Computed values

With r2SCAN meta-GGA, we obtain for Ti2PdSi2 in C2/m a bare intraband plasma frequency ħω_p of 2.41 eV, a smallest principal value of unscreened ħω_p of 2.20 eV, a ħω of the lowest plasmon of 18.44 eV, a solar energy absorption of an opaque layer of 45 %, a daylight transmission at 10 nm thickness of 25 % and a width of the hyperbolic region of 0.00 eV. With r2SCAN meta-GGA, we obtain for BaFeGa3 in Pm-3m a bare intraband plasma frequency ħω_p of 2.16 eV, a ħω of the lowest plasmon of 12.36 eV, a solar energy absorption of an opaque layer of 48 %, a daylight transmission at 10 nm thickness of 20 % and an avg. Im ε_inter for λ from 800 to 2500 nm of 17. With r2SCAN meta-GGA, we obtain for Mo3Cr in Cmmm a bare intraband plasma frequency ħω_p of 5.18 eV, a smallest principal value of unscreened ħω_p of 4.44 eV, a ħω of the lowest plasmon of 11.02 eV, a plasmonic figure of merit −ε′/ε″ at 633 nm of 0.01, a solar energy absorption of an opaque layer of 35 % and a daylight transmission at 10 nm thickness of 14 %. With r2SCAN meta-GGA, we obtain for Sc3MgZn4 in I4/mmm a bare intraband plasma frequency ħω_p of 3.49 eV, a smallest principal value of unscreened ħω_p of 3.40 eV, a ħω of the lowest plasmon of 13.35 eV, a solar energy absorption of an opaque layer of 44 %, a daylight transmission at 10 nm thickness of 28 % and a width of the hyperbolic region of 0.00 eV. Calculations on La2Rh3Si5 in Ibam with r2SCAN meta-GGA yield a bare intraband plasma frequency ħω_p of 2.60 eV, a smallest principal value of unscreened ħω_p of 2.17 eV, a ħω of the lowest plasmon of 16.13 eV, a solar energy absorption of an opaque layer of 48 %, a daylight transmission at 10 nm thickness of 33 % and a width of the hyperbolic region of 0.00 eV. Calculations on Ba2Pd6AuBi in R-3 with r2SCAN meta-GGA yield a bare intraband plasma frequency ħω_p of 1.74 eV, a smallest principal value of unscreened ħω_p of 1.42 eV, a plasmonic figure of merit −ε′/ε″ at 633 nm of 0.04, a solar energy absorption of an opaque layer of 45 %, a daylight transmission at 10 nm thickness of 32 % and a width of the hyperbolic region of 0.00 eV. Calculations on PdPt3Sb8 in R-3 with r2SCAN meta-GGA yield a bare intraband plasma frequency ħω_p of 1.65 eV, a ħω of the lowest plasmon of 16.88 eV, a solar energy absorption of an opaque layer of 44 %, a daylight transmission at 10 nm thickness of 12 %, a width of the hyperbolic region of 0.00 eV and an avg. Im ε_inter for λ from 800 to 2500 nm of 20. Calculations on Nb6MoRu in Pm-3 with r2SCAN meta-GGA yield a bare intraband plasma frequency ħω_p of 3.87 eV, a ħω of the lowest plasmon of 10.62 eV, a plasmonic figure of merit −ε′/ε″ at 633 nm of 0.11, a solar energy absorption of an opaque layer of 31 %, a daylight transmission at 10 nm thickness of 11 % and an avg. Im ε_inter for λ from 800 to 2500 nm of 70. With r²SCAN+rVV10, we obtain for LaRhBi2 in P4/nmm a bare intraband plasma frequency ħω_p of 4.36 eV, a smallest principal value of unscreened ħω_p of 2.89 eV, a ħω of the lowest plasmon of 13.01 eV, a plasmonic figure of merit −ε′/ε″ at 633 nm of 0.21, a solar energy absorption of an opaque layer of 40 % and a daylight transmission at 10 nm thickness of 36 %. Calculations on MgCuAl2 in Cmcm with r2SCAN meta-GGA yield a bare intraband plasma frequency ħω_p of 6.53 eV, a smallest principal value of unscreened ħω_p of 5.55 eV, a ħω of the lowest plasmon of 14.84 eV, a plasmonic figure of merit −ε′/ε″ at 633 nm of 0.20, a solar energy absorption of an opaque layer of 31 % and a daylight transmission at 10 nm thickness of 13 %. Calculations on B2 ScMg with r2SCAN meta-GGA yield a bare intraband plasma frequency ħω_p of 4.09 eV, a ħω of the lowest plasmon of 11.95 eV, a plasmonic figure of merit −ε′/ε″ at 633 nm of 0.18, a solar energy absorption of an opaque layer of 42 %, a daylight transmission at 10 nm thickness of 27 % and an avg. Im ε_inter for λ from 800 to 2500 nm of 21. With r2SCAN meta-GGA, we obtain for Zr2Fe2Ir2GaAl in P-4m2 a bare intraband plasma frequency ħω_p of 2.87 eV, a smallest principal value of unscreened ħω_p of 2.69 eV, a ħω of the lowest plasmon of 15.86 eV, a solar energy absorption of an opaque layer of 51 %, a daylight transmission at 10 nm thickness of 31 % and a width of the hyperbolic region of 0.00 eV. With r2SCAN meta-GGA, we obtain for MgPd6Au2 in P42/mnm a bare intraband plasma frequency ħω_p of 4.54 eV, a plasmonic figure of merit −ε′/ε″ at 633 nm of 0.57, a solar energy absorption of an opaque layer of 32 %, a daylight transmission at 10 nm thickness of 28 %, a width of the hyperbolic region of 0.00 eV and an avg. Im ε_inter for λ from 800 to 2500 nm of 41. Calculations on ScRhPtAu in Pmmm with r2SCAN meta-GGA yield a bare intraband plasma frequency ħω_p of 4.32 eV, a smallest principal value of unscreened ħω_p of 4.11 eV, a ħω of the lowest plasmon of 11.25 eV, a solar energy absorption of an opaque layer of 43 %, a daylight transmission at 10 nm thickness of 11 % and a width of the hyperbolic region of 0.00 eV. Calculations on HfPt2Cu in I4/mmm with r2SCAN meta-GGA yield a bare intraband plasma frequency ħω_p of 5.05 eV, a smallest principal value of unscreened ħω_p of 4.18 eV, a ħω of the lowest plasmon of 14.21 eV, an onset of interband transitions of 0.85 eV, a solar energy absorption of an opaque layer of 47 % and a daylight transmission at 10 nm thickness of 20 %. With r2SCAN meta-GGA, we obtain for La2GaSi2 in C2/m a bare intraband plasma frequency ħω_p of 2.38 eV, a smallest principal value of unscreened ħω_p of 2.20 eV, a ħω of the lowest plasmon of 13.39 eV, a solar energy absorption of an opaque layer of 48 %, a daylight transmission at 10 nm thickness of 27 % and a width of the hyperbolic region of 0.00 eV. With r2SCAN meta-GGA, we obtain for Li4Ca5Pt4 in I4/m a bare intraband plasma frequency ħω_p of 2.66 eV, a smallest principal value of unscreened ħω_p of 2.46 eV, a ħω of the lowest plasmon of 7.48 eV, a plasmonic figure of merit −ε′/ε″ at 633 nm of 0.47, a solar energy absorption of an opaque layer of 44 % and a daylight transmission at 10 nm thickness of 43 %. Calculations on NbPd4In in C2/m with r2SCAN meta-GGA yield a bare intraband plasma frequency ħω_p of 4.47 eV, a smallest principal value of unscreened ħω_p of 3.59 eV, a solar energy absorption of an opaque layer of 40 %, a daylight transmission at 10 nm thickness of 18 %, a width of the hyperbolic region of 0.00 eV and an avg. Im ε_inter for λ from 800 to 2500 nm of 36. Calculations on Ta2NbZn in P4/mmm with r2SCAN meta-GGA yield a bare intraband plasma frequency ħω_p of 5.07 eV, a smallest principal value of unscreened ħω_p of 4.76 eV, a ħω of the lowest plasmon of 20.00 eV, a plasmonic figure of merit −ε′/ε″ at 633 nm of 0.09, a solar energy absorption of an opaque layer of 39 % and a daylight transmission at 10 nm thickness of 18 %. Calculations on VCrRuGe in F-43m with r2SCAN meta-GGA yield a bare intraband plasma frequency ħω_p of 3.30 eV, a ħω of the lowest plasmon of 20.88 eV, a solar energy absorption of an opaque layer of 47 %, a daylight transmission at 10 nm thickness of 14 % and an avg. Im ε_inter for λ from 800 to 2500 nm of 21. Calculations on LaMg3Ag2 in P6/mmm with r2SCAN meta-GGA yield a bare intraband plasma frequency ħω_p of 4.64 eV, a smallest principal value of unscreened ħω_p of 3.95 eV, a ħω of the lowest plasmon of 9.17 eV, a plasmonic figure of merit −ε′/ε″ at 633 nm of 1.0, a solar energy absorption of an opaque layer of 32 % and a daylight transmission at 10 nm thickness of 37 %. With r2SCAN meta-GGA, we obtain for La2Ni3PdGe4 in P-4m2 a bare intraband plasma frequency ħω_p of 4.19 eV, a smallest principal value of unscreened ħω_p of 2.88 eV, a ħω of the lowest plasmon of 15.15 eV, a solar energy absorption of an opaque layer of 44 %, a daylight transmission at 10 nm thickness of 33 % and a width of the hyperbolic region of 0.00 eV. Calculations on La2IrSi3 in P6/mmm with r2SCAN meta-GGA yield a bare intraband plasma frequency ħω_p of 2.74 eV, a ħω of the lowest plasmon of 14.11 eV, a solar energy absorption of an opaque layer of 50 %, a daylight transmission at 10 nm thickness of 24 %, a width of the hyperbolic region of 0.00 eV and an avg. Im ε_inter for λ from 800 to 2500 nm of 23. Calculations on YRh2PtB in P4/mmm with r2SCAN meta-GGA yield a bare intraband plasma frequency ħω_p of 1.68 eV, a smallest principal value of unscreened ħω_p of 1.28 eV, a ħω of the lowest plasmon of 13.79 eV, a solar energy absorption of an opaque layer of 44 %, a daylight transmission at 10 nm thickness of 15 % and a width of the hyperbolic region of 0.00 eV.